Computed values

hcp Li, +3% strain applied along the [0001] axis; PBEsol; density: 0.555 g/cm³; vs observed: unstrained Li (hcp, P63/mmc): density = 0.544 g/cm³ (78 K, X-ray diffraction)
LiAs5O12 (P21/m); PBEsol; density: 4.98 g/cm³
NaNiSe (P4/nmm); r2SCAN+rVV10; density: 5.10 g/cm³; energy above competing phases: 148 meV/atom; cohesive energy: 3.52 eV/atom; states at Fermi level: 0.22 per eV per atom
InPt2Gd (P63/mmc); r2SCAN; density: 13.42 g/cm³; energy above competing phases: -32 meV/atom; cohesive energy: 5.48 eV/atom; states at Fermi level: 0.48 per eV per atom
ZrPbO3 (R-3c); r2SCAN; density: 8.13 g/cm³; cohesive energy: 6.10 eV/atom; vs observed: ZrPbO3 (Pbam): density = 8.3 g/cm³
Ag2Cu2O3 (I41/amd); r2SCAN+rVV10; density: 7.13 g/cm³; energy above competing phases: 18 meV/atom; cohesive energy: 3.83 eV/atom
AuPtLi2 (I4/mmm); r2SCAN+rVV10; density: 12.19 g/cm³; energy above competing phases: 27 meV/atom; cohesive energy: 3.81 eV/atom; states at Fermi level: 0.25 per eV per atom
Pt2Ni2FeTh (Cm); r2SCAN; density: 13.74 g/cm³; energy above competing phases: 183 meV/atom; cohesive energy: 5.75 eV/atom; states at Fermi level: 0.48 per eV per atom